Calculated properties

SrLaPt2In4 (Amm2) by r²SCAN → La quadrupolar coupling magnitude 70.1 MHz, highest La NQR frequency 14.6 MHz
Ca3In2Ga2 (C2/m) by r²SCAN → Ga quadrupolar coupling magnitude 21.5 MHz, highest Ga NQR frequency 11.4 MHz
SrBi2Ta2O9 (Cmc21) by r²SCAN+rVV10 → Bi quadrupolar coupling magnitude 454 MHz, highest Bi NQR frequency 74.8 MHz, principal EFG component V_zz at the Ta site 5.51 ×10²¹ V/m², quadrupole asymmetry parameter for tantalum 0.86, Ta quadrupolar coupling magnitude 422 MHz, highest Ta NQR frequency 83.2 MHz
TlAlTiO4 (Imm2) by r²SCAN → Ti quadrupolar coupling magnitude 9.99 MHz, highest Ti NQR frequency 2.00 MHz
ZrInAl (I41/amd) by r²SCAN → In quadrupolar coupling magnitude 202 MHz, highest In NQR frequency 31.7 MHz, principal EFG component V_zz at the Al site 3.39 ×10²¹ V/m², quadrupole asymmetry parameter for aluminum 0.39, Al quadrupolar coupling magnitude 12.0 MHz, highest Al NQR frequency 3.50 MHz
La2Rh4GaAs3 (P-4m2) by r²SCAN → Ga quadrupolar coupling magnitude 24.0 MHz, highest Ga NQR frequency 12.0 MHz
Zr5As3S (P63/mcm) by r²SCAN → S quadrupolar coupling magnitude 3.96 MHz, highest S NQR frequency 1.98 MHz
C20H13N3OS (P-1) by r²SCAN+rVV10 → S quadrupolar coupling magnitude 33.0 MHz, highest S NQR frequency 16.5 MHz
Mg3Pd2CuIn3 (P-62m) by r²SCAN → Pd quadrupolar coupling magnitude 13.0 MHz, highest Pd NQR frequency 3.91 MHz, principal EFG component V_zz at the Cu site 2.29 ×10²¹ V/m², quadrupole asymmetry parameter for copper 0.00, Cu quadrupolar coupling magnitude 12.2 MHz, highest Cu NQR frequency 6.09 MHz
Cs2RbNpO5 (Immm) by r²SCAN → Rb quadrupolar coupling magnitude 24.1 MHz, highest Rb NQR frequency 12.1 MHz, principal EFG component V_zz at the Np site -45.1 ×10²¹ V/m², quadrupole asymmetry parameter for neptunium 0.08
BaPd3Au2 (P6/mmm) by r²SCAN → Pd quadrupolar coupling magnitude 114 MHz, highest Pd NQR frequency 30.8 MHz
LiSr2InB4O10 (P21/c) by r²SCAN → In quadrupolar coupling magnitude 97.5 MHz, highest In NQR frequency 15.6 MHz
double perovskite Ba2CoReO6 by r²SCAN+U → Co quadrupolar coupling magnitude 89.6 MHz, highest Co NQR frequency 19.2 MHz, principal EFG component V_zz at the O site 4.37 ×10²¹ V/m², quadrupole asymmetry parameter for oxygen 0.40, O quadrupolar coupling magnitude 2.71 MHz, highest O NQR frequency 0.789 MHz
Sc4SbS2 (Cmcm) by r²SCAN → S quadrupolar coupling magnitude 2.80 MHz, highest S NQR frequency 1.60 MHz
Ca3GeO (Pnma) by r²SCAN → O quadrupolar coupling magnitude 0.038 MHz, highest O NQR frequency 0.010 MHz
K2GeSi3O9 (P63/m) by r²SCAN → Ge quadrupolar coupling magnitude 6.11 MHz, highest Ge NQR frequency 1.02 MHz, principal EFG component V_zz at the Si site 3.48 ×10²¹ V/m², quadrupole asymmetry parameter for silicon 0.81
K2LiPdF6 (I4/mmm) by r²SCAN → Li quadrupolar coupling magnitude 0.136 MHz, highest Li NQR frequency 0.068 MHz
RbNaMgP2O7 (Cmc21) by r²SCAN → Na quadrupolar coupling magnitude 2.25 MHz, highest Na NQR frequency 1.18 MHz, principal EFG component V_zz at the Mg site 0.95 ×10²¹ V/m², quadrupole asymmetry parameter for magnesium 0.08, Mg quadrupolar coupling magnitude 4.55 MHz, highest Mg NQR frequency 1.36 MHz
SrHf4(AsO4)6 (R-3) by r²SCAN → As quadrupolar coupling magnitude 15.3 MHz, highest As NQR frequency 8.37 MHz
Mg2RuZn6 (C2/m) by r²SCAN → Ru quadrupolar coupling magnitude 33.8 MHz, highest Ru NQR frequency 9.96 MHz
Y3Fe2Al3O12 (Ia-3d) by r²SCAN+U → Al quadrupolar coupling magnitude 5.72 MHz, highest Al NQR frequency 1.72 MHz, principal EFG component V_zz at the O site 2.68 ×10²¹ V/m², quadrupole asymmetry parameter for oxygen 0.84, O quadrupolar coupling magnitude 1.66 MHz, highest O NQR frequency 0.451 MHz
Ba2Cu15Zn2 (R-3m) by r²SCAN → Zn quadrupolar coupling magnitude 7.01 MHz, highest Zn NQR frequency 2.10 MHz
CaMgPt2 (Pmmm) by r²SCAN → Mg quadrupolar coupling magnitude 2.30 MHz, highest Mg NQR frequency 0.610 MHz
LiHSeO3 (P212121) by r²SCAN → H quadrupolar coupling magnitude 0.171 MHz, highest H NQR frequency 0.137 MHz, principal EFG component V_zz at the Se site -37.5 ×10²¹ V/m², quadrupole asymmetry parameter for selenium 0.41